Computed values

Calculations on tetragonal ZrTi2ZnN [P4/mmm] with r2SCAN yield a paramagnetic Curie temperature θ_p of 63 K.

Calculations on monoclinic MnAs2O7 [P2_1] with r²SCAN+U (remark: Some of its fitted couplings may be false, so none of these values can be relied on) yield a paramagnetic Curie temperature θ_p of -5.0 K.

With r²SCAN+rVV10, we obtain for monoclinic CoC6O2N6H8 [C2/m] a paramagnetic Curie temperature θ_p of -2.7 K.

With r²SCAN+rVV10, we obtain for CsGdTeS [P-6m2] a paramagnetic Curie temperature θ_p of -8.1 K.

Calculations on monoclinic TlAgFe2I8 [C2/m] with r²SCAN+U+rVV10 yield a paramagnetic Curie temperature θ_p of -113 K.

With r2SCAN, we obtain for hexagonal Ti6CoAs2 [P-62m] (remark: With all its spins parallel, the crystal lies 4.2 meV per spin above this order in r2SCAN, which is far less than in the model. So its spins don't follow the model, and none of these values can be relied on) a paramagnetic Curie temperature θ_p of -121 K.

With r2SCAN, we obtain for tetragonal Na2IrF6 [P4_2/mnm] a paramagnetic Curie temperature θ_p of -0.37 K.

Calculations on monoclinic Mn3O2(BO3) [P2/m] with r²SCAN+U yield a paramagnetic Curie temperature θ_p of 75 K.